According to HISS, Ag2CdPbS2Se2 [Fmm2] has a volume of 26.8 A^3/atom.